Computed values

Mn2CoIr intermetallic (I-4m2, No. 119) by r2SCAN meta-GGA -> R(450 nm) 59 %, R(550 nm) 54 %, R(633 nm) 57 %, R(650 nm) 59 %
NaAs3O4I2 (Amm2, No. 38), at 2 GPa by HSE06 hybrid DFT -> calculated minimum direct energy gap 1.850 eV, hole effective mass (harmonic mean over directions) 0.498 m₀
LaScPt2Sn2 intermetallic (P-3m1, No. 164) by r2SCAN meta-GGA -> N(E_F) including spin-orbit coupling 0.32 per eV per atom
Tl2Ca3Cl8 (C2/m) by r²SCAN+rVV10 -> formation energy from the elements -2.29 eV atom⁻¹